Computed values

At the DFT-r2SCAN level, BeSnP2 (I-42d) shows a frequency of the most intense IR-active phonon of 538 1/cm, an intensity of the strongest IR band of 504 km/mol, a combined IR intensity of all vibrational modes of 1295 km/mol and a highest polar LO phonon frequency of 590 1/cm.

At the r2SCAN with HSE06 band edges level, Tb on Ho's site in TbHo3S6 (P21/m) (site 2e at 0.68 0.25 0.0, in the growth that favours it most) shows a defect formation energy at the valence band maximum (q = +2) of 0.36 eV and a defect formation energy at the valence band maximum (q = 0) of -0.05 eV.